First-principles data

Task: estimate the DFT-r2SCAN result for LiNaSe (space group R-3m, #166).
Answer: cell volume V (hexagonal axes, 18 atoms) 369.5 Å³ and volume per atom 20.53 Å³

Task: estimate the DFT-r2SCAN result for rock-salt BaO (space group Fm-3m, #225).
Answer: unit cell volume (Z = 4) 170.6 Å³

Task: estimate the DFT-PBEsol result for Al4B3As7 (space group Imm2, #44).
Answer: volume of the unit cell (28 atoms) 520.5 Å³

Q: What does DFT-r2SCAN give for Ti2Ga5 (space group Cmcm)?
A: The unit cell volume (Z = 4) is 437.4 Å³.